DFT results

SrGeO3 (space group P-1) by r²SCAN => volume of the unit cell 487.2 Å³, number of formula units Z 6, volume per atom 16.24 Å³
PdSb2(PO4)2(P2O7)2 (space group R-3) by r²SCAN+rVV10 => cell volume (hexagonal axes) 1163 Å³, number of atoms in the cell 93, volume per atom 12.51 Å³
zincblende SnC (space group F-43m) by LDA => volume of the unit cell (8 atoms) 123.7 Å³, volume per atom 15.47 Å³
Hf3CO2 (space group I4/mmm) by PBEsol => conventional cell volume (Z = 2) 141.6 Å³
RuRh2Ga3 intermetallic (space group P4/mmm) by rSCAN => volume of the unit cell 81.19 Å³, number of formula units Z 1, volume per atom 13.53 Å³
GeSi3O8 (space group P2/m) by PBEsol => unit cell volume 98.80 Å³, number of formula units Z 1
In4SiS3 (space group Fmmm) by PET-OMAD-S (machine-learned potential) => unit cell volume (Z = 4) 680.2 Å³
LiAl2Se3Br (space group Cm) by PBEsol => cell volume 352.9 Å³, number of formula units Z 2, volume per atom 25.21 Å³
strontium ruthenium oxide Sr3RuO5 (space group C2/c) by r²SCAN => volume of the conventional unit cell (Z = 12) 1567 Å³, volume per atom 14.51 Å³
titanium zirconium antimonide TiZrSb (space group I4mm) by HSE06 => conventional cell volume 121.0 Å³, number of formula units Z 2
ZrPb intermetallic (space group I41/amd) by LDA => volume of the conventional unit cell 180.3 Å³, number of formula units Z 4, volume per atom 22.54 Å³
praseodymium niobium oxide Pr3NbO7 (space group Cmcm) by r²SCAN => conventional cell volume 644.6 Å³, number of formula units Z 4